First-principles data

We ran r2SCAN+U on Fe4O9W2 (C2/c, No. 15) and found that its cell volume is 681.0 Å³ and its number of atoms in the cell is 60.
We ran LDA on CaNi5 (P6/mmm, No. 191) (remark: doubtful) and found that its cell volume is 75.35 Å³ and its number of formula units Z is 1.
We ran PBEsol on HfRe (Pm-3m) and found that its cell volume is 34.08 Å³ and its number of atoms in the cell is 2.
We ran LDA on Co3FeHf2 (P63/mmc, No. 194) (remark: doubtful) and found that its cell volume is 150.9 Å³ and its number of atoms in the cell is 12.
When LuMoO3 (Cmcm, No. 63) is calculated with r2SCAN, the cell volume (60 atoms) is 748.2 Å³ and the volume per atom is 12.47 Å³.
When BaO2Sn (P4mm, No. 99) is calculated with optB88-vdW, the cell volume is 76.63 Å³, the number of atoms in the cell is 4 and the volume per atom is 19.16 Å³.
We ran LDA on RhSbV (F-43m, No. 216) and found that its cell volume is 211.5 Å³, its number of atoms in the cell is 12 and its volume per atom is 17.63 Å³.
We ran LDA on O2PbSnSr6 (P4/mmm, No. 123) and found that its cell volume (10 atoms) is 256.6 Å³.
We ran r2SCAN on Ag2PdPt (R3m, No. 160) and found that its cell volume (hexagonal axes) is 191.8 Å³ and its number of formula units Z is 3.
We ran r2SCAN on Al3ClGe3O12Tl4 (P-43n, No. 218) and found that its cell volume is 884.1 Å³ and its number of atoms in the cell is 46.
When BiGeTe3 (R-3, No. 148) is calculated with r2SCAN+D3(BJ), the cell volume (hexagonal axes) is 1014 Å³ and the number of atoms in the cell is 30.
When Mn3Ni (Pm-3n, No. 223) is calculated with PET-OMat-S (machine-learned potential), the cell volume is 86.73 Å³ and the number of formula units Z is 2.
When Al2B3InN6 (P3m1, No. 156) is calculated with LDA, the cell volume (12 atoms) is 104.3 Å³ and the volume per atom is 8.688 Å³.
When MAX-phase CGeV2 is calculated with PET-MAD-S 1.6 (machine-learned potential), the cell volume is 94.37 Å³, the number of atoms in the cell is 8 and the volume per atom is 11.80 Å³.
When CuKSe3Zr (Cmcm, No. 63) is calculated with r2SCAN, the cell volume (Z = 4) is 584.2 Å³ and the volume per atom is 24.34 Å³.
We ran HISS on Nb3AlC2 (P63/mmc) and found that its cell volume (12 atoms) is 157.4 Å³.
When NbRu3Ta (Cmcm, No. 63) is calculated with PBEsol, the cell volume is 306.7 Å³ and the number of atoms in the cell is 20.
When Nb4Si3Ta2 (I4/mcm, No. 140) is calculated with PBE, the cell volume is 589.0 Å³ and the number of atoms in the cell is 36.
We ran PBE on Ge4Mn4Tm3 (Immm, No. 71) and found that its cell volume is 386.1 Å³ and its number of formula units Z is 2.
We ran BEEF-vdW on FeTl3 (P42/mnm, No. 136) and found that its cell volume is 429.1 Å³ and its number of atoms in the cell is 16.
When ordered Sn2.5Ge0.5C2 (Imm2, No. 44) is calculated with LDA, the cell volume (20 atoms) is 341.3 Å³.
When Ag2Au8NbTa (P4/mmm, No. 123) is calculated with PET-OMat-S (machine-learned potential), the cell volume (12 atoms) is 214.1 Å³.
We ran r2SCAN on CeGa2Pt (Cmcm, No. 63) and found that its cell volume (Z = 4) is 309.0 Å³ and its volume per atom is 19.31 Å³.
We ran LDA on Sc2TeS (P63/mmc) and found that its cell volume is 156.3 Å³, its number of formula units Z is 2 and its volume per atom is 19.54 Å³.
We ran r2SCAN on CuMg3Sn (Pmma, No. 51) and found that its cell volume (Z = 2) is 204.3 Å³ and its volume per atom is 20.43 Å³.
We ran r2SCAN on B6Cd2Hf5Sn3 (P3m1, No. 156) and found that its cell volume is 248.2 Å³, its number of atoms in the cell is 16 and its volume per atom is 15.51 Å³.
We ran r2SCAN on MgO4SiZn (C2/m, No. 12) and found that its cell volume (28 atoms) is 293.6 Å³ and its volume per atom is 10.49 Å³.
We ran rev-vdW-DF2 on CdO2Zn (P4/mmm, No. 123) and found that its cell volume is 49.11 Å³ and its number of formula units Z is 1.
We ran r2SCAN+rVV10 on BeCd3Te4 (I-42m, No. 121) and found that its cell volume (Z = 2) is 496.8 Å³.
We ran PBE on Bi2TaPO8 (Cm) and found that its cell volume (24 atoms) is 302.4 Å³ and its volume per atom is 12.60 Å³.
When AuCu3O2 (R-3m, No. 166) is calculated with PET-OMat-S (machine-learned potential) (remark: doubtful: it relaxed to a cell whose proportions differ from the given one's by over 8%), the cell volume (hexagonal axes) is 257.3 Å³, the number of formula units Z is 3 and the volume per atom is 14.29 Å³.
When Al3N5ZnZr (P63mc, No. 186) is calculated with r2SCAN, the cell volume (20 atoms) is 223.4 Å³ and the volume per atom is 11.17 Å³.